Computed values

GeO2 (#40), holes; HSE06 + spin-orbit coupling (remark: The holes are so heavy that they may hop rather than move in bands, which the calculation assumes); absolute Seebeck coefficient S(T = 900 K) at doping level N = 1e+18 cm⁻³: 923 uV/K; absolute Seebeck coefficient S(T = 900 K) at doping level N = 1e+19 cm⁻³: 725 uV/K; absolute Seebeck coefficient S(T = 900 K) at doping level N = 1e+20 cm⁻³: 527 uV/K; absolute Seebeck coefficient S(T = 900 K) at doping level N = 1e+21 cm⁻³: 329 uV/K
Ca2HfO4 (Pbam), holes; HSE06 + spin-orbit coupling; absolute Seebeck coefficient S(T = 900 K) at doping level N = 1e+18 cm⁻³: 805 uV/K; absolute Seebeck coefficient S(T = 900 K) at doping level N = 1e+19 cm⁻³: 607 uV/K; absolute Seebeck coefficient S(T = 900 K) at doping level N = 1e+20 cm⁻³: 409 uV/K; absolute Seebeck coefficient S(T = 900 K) at doping level N = 1e+21 cm⁻³: 216 uV/K
double perovskite NaLaMgTeO6, holes; r²SCAN + spin-orbit coupling; absolute Seebeck coefficient S(T = 900 K) at doping level N = 1e+18 cm⁻³: 846 uV/K; absolute Seebeck coefficient S(T = 900 K) at doping level N = 1e+19 cm⁻³: 648 uV/K; absolute Seebeck coefficient S(T = 900 K) at doping level N = 1e+20 cm⁻³: 449 uV/K; absolute Seebeck coefficient S(T = 900 K) at doping level N = 1e+21 cm⁻³: 253 uV/K
antifluorite Mg2C, holes; HSE06 + spin-orbit coupling; absolute Seebeck coefficient S(T = 900 K) at doping level N = 1e+18 cm⁻³: 800 uV/K; absolute Seebeck coefficient S(T = 900 K) at doping level N = 1e+19 cm⁻³: 609 uV/K; absolute Seebeck coefficient S(T = 900 K) at doping level N = 1e+20 cm⁻³: 411 uV/K; absolute Seebeck coefficient S(T = 900 K) at doping level N = 1e+21 cm⁻³: 218 uV/K
leiteite ZnAs2O4, holes; r²SCAN + spin-orbit coupling; absolute Seebeck coefficient S(T = 900 K) at doping level N = 1e+18 cm⁻³: 813 uV/K; absolute Seebeck coefficient S(T = 900 K) at doping level N = 1e+19 cm⁻³: 614 uV/K; absolute Seebeck coefficient S(T = 900 K) at doping level N = 1e+20 cm⁻³: 416 uV/K; absolute Seebeck coefficient S(T = 900 K) at doping level N = 1e+21 cm⁻³: 220 uV/K
CsAsF6 (#148), holes; HSE06 + spin-orbit coupling (remark: The holes are so heavy that they may hop rather than move in bands, which the calculation assumes); absolute Seebeck coefficient S(T = 900 K) at doping level N = 1e+18 cm⁻³: 940 uV/K; absolute Seebeck coefficient S(T = 900 K) at doping level N = 1e+19 cm⁻³: 742 uV/K; absolute Seebeck coefficient S(T = 900 K) at doping level N = 1e+20 cm⁻³: 544 uV/K; absolute Seebeck coefficient S(T = 900 K) at doping level N = 1e+21 cm⁻³: 345 uV/K
Ca5As4 (#64), holes; r²SCAN + spin-orbit coupling (remark: The undoped crystal's own electrons and holes change the coefficient by 10 μV/K or more up to 10¹⁹ per cm³ at 600 K and up to 10²⁰ at 900 K, and the second set's often at heavier doping and lower temperature too. Those values, of which some even have their sign reversed, hang on the gap, and on giving electrons and holes the same relaxation time. r2SCAN usually makes a gap too narrow. HSE06 gives these bands a gap of 0.80 eV); absolute Seebeck coefficient S(T = 900 K) at doping level N = 1e+18 cm⁻³: -64 uV/K; absolute Seebeck coefficient S(T = 900 K) at doping level N = 1e+19 cm⁻³: 20 uV/K; absolute Seebeck coefficient S(T = 900 K) at doping level N = 1e+20 cm⁻³: 205 uV/K; absolute Seebeck coefficient S(T = 900 K) at doping level N = 1e+21 cm⁻³: 81 uV/K
pre-perovskite PbTiO3 (I4/m), electrons; r²SCAN + spin-orbit coupling; absolute Seebeck coefficient S(T = 900 K) at doping level N = 1e+18 cm⁻³: -660 uV/K; absolute Seebeck coefficient S(T = 900 K) at doping level N = 1e+19 cm⁻³: -462 uV/K; absolute Seebeck coefficient S(T = 900 K) at doping level N = 1e+20 cm⁻³: -266 uV/K; absolute Seebeck coefficient S(T = 900 K) at doping level N = 1e+21 cm⁻³: -82 uV/K
alpha-AlH3, electrons; r²SCAN + spin-orbit coupling; absolute Seebeck coefficient S(T = 900 K) at doping level N = 1e+18 cm⁻³: -504 uV/K; absolute Seebeck coefficient S(T = 900 K) at doping level N = 1e+19 cm⁻³: -308 uV/K; absolute Seebeck coefficient S(T = 900 K) at doping level N = 1e+20 cm⁻³: -133 uV/K
YSbSe3 (#11), holes; r²SCAN + spin-orbit coupling (remark: The undoped crystal's own electrons and holes change the coefficient by 10 μV/K or more up to 10¹⁸ per cm³ at 900 K, and the second set's often at heavier doping and lower temperature too. Those values hang on the gap, and on giving electrons and holes the same relaxation time. r2SCAN usually makes a gap too narrow. HSE06 gives these bands a gap of 1.27 eV); absolute Seebeck coefficient S(T = 900 K) at doping level N = 1e+18 cm⁻³: 542 uV/K; absolute Seebeck coefficient S(T = 900 K) at doping level N = 1e+19 cm⁻³: 426 uV/K; absolute Seebeck coefficient S(T = 900 K) at doping level N = 1e+20 cm⁻³: 236 uV/K; absolute Seebeck coefficient S(T = 900 K) at doping level N = 1e+21 cm⁻³: 84 uV/K
YScO2Te (#11), holes; HSE06 + spin-orbit coupling; absolute Seebeck coefficient S(T = 900 K) at doping level N = 1e+18 cm⁻³: 634 uV/K; absolute Seebeck coefficient S(T = 900 K) at doping level N = 1e+19 cm⁻³: 436 uV/K; absolute Seebeck coefficient S(T = 900 K) at doping level N = 1e+20 cm⁻³: 242 uV/K; absolute Seebeck coefficient S(T = 900 K) at doping level N = 1e+21 cm⁻³: 64 uV/K
Sr2AgBi (#225), electrons; r²SCAN + spin-orbit coupling (remark: The undoped crystal's own electrons and holes change the coefficient by 10 μV/K or more up to 10¹⁹ per cm³ at 300 K, up to 10²⁰ at 600 K and up to 10²⁰ at 900 K, and the second set's often at heavier doping and lower temperature too. Those values hang on the gap, and on giving electrons and holes the same relaxation time. r2SCAN usually makes a gap too narrow. HSE06 gives these bands a gap of 0.04 eV); absolute Seebeck coefficient S(T = 900 K) at doping level N = 1e+18 cm⁻³: -29 uV/K; absolute Seebeck coefficient S(T = 900 K) at doping level N = 1e+19 cm⁻³: -42 uV/K; absolute Seebeck coefficient S(T = 900 K) at doping level N = 1e+20 cm⁻³: -138 uV/K; absolute Seebeck coefficient S(T = 900 K) at doping level N = 1e+21 cm⁻³: -125 uV/K
ZnMoN2 (P63mc), holes; HSE06 + spin-orbit coupling; absolute Seebeck coefficient S(T = 900 K) at doping level N = 1e+18 cm⁻³: -50 uV/K; absolute Seebeck coefficient S(T = 900 K) at doping level N = 1e+19 cm⁻³: 248 uV/K; absolute Seebeck coefficient S(T = 900 K) at doping level N = 1e+20 cm⁻³: 181 uV/K
MnAlSi (#107), holes; r²SCAN + spin-orbit coupling (remark: The undoped crystal's own electrons and holes change the coefficient by 10 μV/K or more up to 10¹⁸ per cm³ at 600 K and up to 10¹⁹ at 900 K, and the second set's often at heavier doping and lower temperature too. Those values, of which some even have their sign reversed, hang on the gap, and on giving electrons and holes the same relaxation time. HSE06 gives these bands a gap of 2.00 eV); absolute Seebeck coefficient S(T = 900 K) at doping level N = 1e+18 cm⁻³: -43 uV/K; absolute Seebeck coefficient S(T = 900 K) at doping level N = 1e+19 cm⁻³: 355 uV/K; absolute Seebeck coefficient S(T = 900 K) at doping level N = 1e+20 cm⁻³: 384 uV/K; absolute Seebeck coefficient S(T = 900 K) at doping level N = 1e+21 cm⁻³: 206 uV/K
CsTaB2O6 (#31), electrons; HSE06 + spin-orbit coupling; absolute Seebeck coefficient S(T = 900 K) at doping level N = 1e+18 cm⁻³: -655 uV/K; absolute Seebeck coefficient S(T = 900 K) at doping level N = 1e+19 cm⁻³: -458 uV/K; absolute Seebeck coefficient S(T = 900 K) at doping level N = 1e+20 cm⁻³: -268 uV/K; absolute Seebeck coefficient S(T = 900 K) at doping level N = 1e+21 cm⁻³: -104 uV/K
GeP2Se6 (#146), holes; r²SCAN + spin-orbit coupling (remark: The undoped crystal's own electrons and holes change the coefficient by 10 μV/K or more up to 10¹⁸ per cm³ at 600 K and up to 10²⁰ at 900 K, and the second set's often at heavier doping and lower temperature too. Those values, of which some even have their sign reversed, hang on the gap, and on giving electrons and holes the same relaxation time. r2SCAN usually makes a gap too narrow. HSE06 gives these bands a gap of 1.01 eV); absolute Seebeck coefficient S(T = 900 K) at doping level N = 1e+18 cm⁻³: -195 uV/K; absolute Seebeck coefficient S(T = 900 K) at doping level N = 1e+19 cm⁻³: 73 uV/K; absolute Seebeck coefficient S(T = 900 K) at doping level N = 1e+20 cm⁻³: 404 uV/K; absolute Seebeck coefficient S(T = 900 K) at doping level N = 1e+21 cm⁻³: 225 uV/K